Computed values

Task: estimate the PET-OMAD-S (machine-learned potential) result for Ru5W3 (space group P-6m2, No. 187).
Answer: mean atomic volume 14.2 Å3/atom

Task: estimate the r²SCAN+U+rVV10 result for KWCl6 (space group C2/c).
Answer: mean Bader basin volume V_Bader of K 22.1 Å^3, mean Bader basin volume V_Bader of W 11.6 Å^3 and mean Bader basin volume V_Bader of Cl 28.4 Å^3

Q: What does r²SCAN with HSE06 band edges give for S on the N site in Mg2SrN2 (space group P-3m1, No. 164)?
A: The (+/0) thermodynamic transition level above the valence band edge is 2.90 eV and the (+/0) thermodynamic transition level below the conduction band edge is 0.01 eV.

Q: What does DD-RSH-CAM give for CdAlSbTe (space group Pmn21)?
A: The computed band gap energy E_g from DD-RSH-CAM is 2.29 eV.